[r2SCAN+U] Mn2WMoO6 [P1]: cell volume V (10 atoms) = 116.0 Å³, volume per atom = 11.60 Å³
[B3LYP] 413 MAX phase AlTi4N3: unit cell volume (16 atoms) = 181.9 Å³